First-principles data

Formula & Space group & Case & Functional & Calculated band gap [eV] \\
\hline
MgZn2SeTe2 & P3m1, no. 156 & in the CdZn2SeTe2 lattice & TASK & 2.10 \\